Zr3In2Ga in #123
functional: GGA-PBEsol
C33: 159.8 GPa
C44: 86.81 GPa
free-carrier plasma energy averaged over all directions: 4.711 eV
ωp (basal plane): 5.381 eV
ωp ∥ c: 2.943 eV
orientationally averaged ρλ figure of merit: 12.04 10⁻¹⁶ Ω m²

Hf4C2AsTe in #187
functional: GGA-PBEsol
C33: 317.0 GPa
C44: 145.6 GPa
ν_VRH: 0.227
speed of sound (longitudinal, polycrystalline): 5.158 km/s
vt (polycrystal): 3.066 km/s
Debye temperature from elastic constants: 399.1 K